compound  symmetry  functional  real part of the dielectric function at 633 nm  imaginary part of the dielectric function at 633 nm
Y₃Ni₂Ge₂  Immm  r2SCAN  -3.2  14
Ca4ScS5  I4/mmm  r2SCAN  3.3  0.22